Pd2Ag5 (space group C2/c, #15), (0 0 1) face, 3.7 Å film / EAM (force field) / surface energy 1.39 J/m2
Ruddlesden-Popper strontium orthotitanate / r²SCAN, of the electrons alone, at long wavelengths / birefringence Δn 0.052 / refractive index 2.133
FeAs2 (iron diarsenide) (space group Pnnm, #58) / r²SCAN+SOC (remark: The undoped crystal's own electrons and holes change the coefficient by 10 μV/K or more up to 10¹⁹ per cm³ at 600 K and up to 10²⁰ at 900 K, and the second set's often at heavier doping and lower temperature too. Those values, of which some even have their sign reversed, hang on the gap, and on giving electrons and holes the same relaxation time. r2SCAN usually makes a gap too narrow. HSE06 gives these bands a gap of 1.29 eV) / ratio of a-axis electrical conductivity to relaxation time at 300 K without doping 0.00055 ×10¹⁸ per Ω m s / ratio of a-axis electrical conductivity to relaxation time at 600 K without doping 0.19 ×10¹⁸ per Ω m s / ratio of a-axis electrical conductivity to relaxation time at 900 K without doping 1.6 ×10¹⁸ per Ω m s / relaxation-time-normalized electrical conductivity of the undoped crystal parallel to the b axis at 300 K 0.00023 ×10¹⁸ per Ω m s / relaxation-time-normalized electrical conductivity of the undoped crystal parallel to the b axis at 600 K 0.094 ×10¹⁸ per Ω m s / relaxation-time-normalized electrical conductivity of the undoped crystal parallel to the b axis at 900 K 0.89 ×10¹⁸ per Ω m s
Ag2Cd2InGa (space group Pm) / HSEsol / V/N 19.4 Å³/atom